{"compound": "TiOF₂", "space_group": "C2/m", "method": "DFT (r2SCAN)", "calculated E_g (direct) [eV]": 3.63}
{"compound": "RbCsO", "space_group": "R3m", "method": "hybrid DFT (HSE06)", "calculated E_g (direct) [eV]": 2.84}
{"compound": "TlKCl₄", "space_group": "I4₁/a", "method": "hybrid DFT (HSE06)", "calculated E_g (direct) [eV]": 3.67}
{"compound": "ScOF", "space_group": "R3̄m", "method": "hybrid DFT (HSE06)", "calculated E_g (direct) [eV]": 6.32}
{"compound": "GaCuSe₂", "space_group": "Pna2₁", "method": "hybrid DFT (HSE06)", "calculated E_g (direct) [eV]": 1.46, "observed": "GaCuSe2 (I-42d): band gap 1.68 eV (bulk)"}
{"compound": "Mn₃NaO₆", "space_group": "C2/m", "method": "r2SCAN+U", "calculated E_g (direct) [eV]": 1.53}
{"compound": "SnNaP", "space_group": "R3m", "method": "r2SCAN+rVV10", "calculated E_g (direct) [eV]": 1.72}
{"compound": "Sn₂Hf₃Se₈", "space_group": "R3̄m", "method": "hybrid DFT (HSE06)", "calculated E_g (direct) [eV]": 0.96}